First-principles data

Calculations on Au2CuSn3 [R-3c, No. 167] with DFT-PBE yield a unit cell volume (hexagonal axes, Z = 6) of 808.1 Å³. Calculations on MgCuAl [Imma, No. 74] with EAM (force field) yield a unit cell volume (12 atoms) of 201.3 Å³.